Computed values

| Compound | Method | Remark | Result |
|---|---|---|---|
| body-centered cubic Ta(100)/rhombohedral Y₆WO₁₂(011̄2) | r²SCAN+rVV10 | this method failed a lab check: work of separation | work of separation W_sep 1.78 J/m2 |
| Fm-3m HoAs(100) on F-43m InP(100) | r²SCAN+rVV10 | this method failed a lab check: work of separation | work of separation W_sep 1.28 J/m2 |
| Pb(001) on an YB₆(111) substrate | r²SCAN+rVV10 | - | work of separation W_sep 0.68 J/m2; work of adhesion (capped at twice the metal surface energy) 0.68 J/m2; wetting angle 63 deg; interlayer distance at the interface 2.37 Å |
| cubic SrF₂(110)/cubic NaBr(100), coincidence cell 3 | r²SCAN+rVV10 | - | work of separation W_sep 0.303 J/m2; minimum distance across the interface d_min 2.34 Å; interface dipole Δ -0.854 eV |
| rhombohedral ZnSnF₆(011̄2)/trigonal CaMg₂As₂(0001) | r²SCAN+rVV10 | - | work of separation W_sep 0.55 J/m2; minimum distance across the interface d_min 1.93 Å; interface dipole Δ 1.73 eV |
| C2/m NbAs2(001) on Pmc21 AlGaN2(110) [wurtzite (10-10)], fit 3 | r²SCAN+rVV10 | this method failed a lab check: work of separation | work of separation W_sep 2.15 J/m2 |
| orthorhombic MgSiN₂(010)/tetragonal BaMoO₄(101) | r²SCAN+rVV10 | - | work of separation W_sep 1.08 J/m2; minimum distance across the interface d_min 1.65 Å; interface dipole Δ 2.34 eV |
| B1 LaBi(100)/tetragonal BaHI(001) | r²SCAN+rVV10 | this method failed a lab check: work of separation | work of separation W_sep 0.57 J/m2 |
| P-3m1 Mg3Sb2(10-11) on P-3m1 La2O3(0001), fit 2 | r²SCAN+rVV10 | - | work of separation W_sep 0.878 J/m2; minimum distance across the interface d_min 1.96 Å; interface dipole Δ 0.597 eV |
| B1 KF(100)/α-B₆O(011̄2) | r²SCAN+rVV10 | - | work of separation W_sep 0.940 J/m2; minimum distance across the interface d_min 1.50 Å; interface dipole Δ -3.64 eV |
| Ta(110) on a ZrN(110) substrate | r²SCAN+rVV10 | - | work of separation W_sep 4.09 J/m2; work of adhesion (capped at twice the metal surface energy) 4.09 J/m2; wetting angle 65 deg; interlayer distance at the interface 2.31 Å |
| γ-Mg₂GeO₄(111)/orthorhombic SrZnO₂(001) | r²SCAN+rVV10 | - | work of separation W_sep 2.78 J/m2; minimum distance across the interface d_min 1.96 Å; interface dipole Δ 2.18 eV |
| Fm-3m Ir(111) on Fm-3m Rb2PtCl6(111) | r²SCAN+rVV10 | this method failed a lab check: work of separation | work of separation W_sep 0.622 J/m2 |
| cubic InSb(110)/orthorhombic PtO₂(110) | r²SCAN+rVV10 | - | work of separation W_sep 1.99 J/m2; minimum distance across the interface d_min 2.12 Å; interface dipole Δ -2.70 eV |
| CoAl(110) on LiCl(110) (rock salt structure) | r²SCAN+rVV10 | this method failed a lab check: a work of adhesion's change between two substrates | work of separation W_sep 0.520 J/m2; work of adhesion (capped at twice the metal surface energy) 0.517 J/m2; wetting angle 144 deg |
| Fm-3m PbSe(110) on I-43d Bi4Si3O12(110) | r²SCAN+rVV10 | - | work of separation W_sep 0.55 J/m2; minimum distance across the interface d_min 2.39 Å; interface dipole Δ 0.06 eV |